compound; space group; method; remark; result
ZnMoNb2; P4/mmm; HSEsol; -; lowest Γ-point phonon frequency excluding acoustic modes (imaginary reported as negative) 140.6 cm-1
MnLiNaTe2; P3m1; r2SCAN+rVV10 shifted to the HSE06 gap; -; "ordinary refractive index at 589 nm 2.55; refractive index at 589 nm for light polarized along c 2.56"
Zr0.81Co0.19 glass; -; r2SCAN; a learned potential made the glass; "phonon heat capacity C_v(500 K) in the harmonic approximation 0.289 J/g·K; phonon heat capacity C_v(600 K) in the harmonic approximation 0.290 J/g·K"
Sr3In4Sn2; C2/m; r2SCAN; -; "plasma frequency ω_p 1.70 eV; square root of the mean-square Fermi velocity 4.07 ×10⁵ m/s; ρ_0λ product 75.1 ×10⁻¹⁶ Ω m²; ħω_p,min 1.41 eV; highest plasma frequency ω_p in any direction 1.85 eV; resistivity × MFP along the best axis 65.2 ×10⁻¹⁶ Ω m²"
Pt7ZrSi2; I4/mmm; r2SCAN; -; computed electronic band gap 0.00 eV
Rh2ZnAl; P4/mmm; HSE06; -; cell volume per atom 13.2 Å^3/atom
amorphous Te0.5Se0.39As0.11; -; r2SCAN+rVV10; a learned potential made the glass; "phonon heat capacity C_v(500 K) in the harmonic approximation 0.240 J/g·K; phonon heat capacity C_v(600 K) in the harmonic approximation 0.241 J/g·K"
SrIBr2; C2/m; r2SCAN+rVV10; -; magnetization M 0.00 μ_B/atom